r2SCAN run on BiGaMn2 (P4/nmm) finished: magnetic moment = 0.00 μB/formula unit
PBE+U run on La3Cr5PbO14 (P321) (remark: another spin order may be lower) finished: magnetic moment = 15.00 μB/formula unit
r2SCAN+rVV10 run on MgBa2Te3 (Pnma) finished: magnetic moment = 0.00 μB/formula unit
HSE06 run on AgEuSeF (P4/nmm) finished: magnetic moment = 7.0 μB/formula unit
r2SCAN run on L21 InAg2Y finished: magnetic moment = 0.00 μB/formula unit
r2SCAN run on ZnCaBa4Se2O12 (R-3m) finished: magnetic moment = 0.00 μB/formula unit
B3LYP run on BeZn11Cd11HgO24 (P1) finished: magnetic moment = 0.00 μB/formula unit
r2SCAN run on Ca7Ge2Bi2 (R-3m) finished: magnetic moment = 0.00 μB/formula unit
r2SCAN+rVV10 run on YbMn2Ge2 (I4/mmm) (remark: not the ground state; 4f moments left out) finished: magnetic moment = 7.62 μB/formula unit
PBEsol run on UPdSn (P63/mmc) (remark: other calculations of this phase find no net moment) finished: magnetic moment = 2.74 μB/formula unit
r2SCAN run on PuCeSrN3 (P21/m) finished: magnetic moment = 5.00 μB/formula unit
r2SCAN run on Pd6Fe2LiGe4 (P6/mmm) finished: magnetic moment = 0.00 μB/formula unit